Within r2SCAN, rhombohedral Nb2Fe3Ir (R-3m, No. 166) is found to have a minimum Fe–Fe interatomic distance of 2.44 Å, a nearest-neighbour bond length d(Fe–Ir) of 2.52 Å and a nearest-neighbour bond length d(Nb–Ir) of 2.86 Å.
Within r2SCAN+rVV10, Ag4Sn2Se5 (R-3m) is found to have a nearest-neighbour bond length d(Ag–Se) of 2.53 Å and a nearest-neighbour bond length d(Sn–Se) of 2.92 Å.
Within r2SCAN+rVV10, monoclinic strontium monocarbide (C2/m, No. 12) is found to have a minimum C–C interatomic distance of 1.28 Å and a nearest-neighbour bond length d(Sr–C) of 2.65 Å.
Within r2SCAN, tetragonal LaRh2GaGe (I4mm, No. 107) is found to have a nearest-neighbour bond length d(Rh–Ge) of 2.45 Å, a nearest-neighbour bond length d(Rh–Ga) of 2.48 Å and a nearest-neighbour bond length d(La–Ge) of 3.29 Å.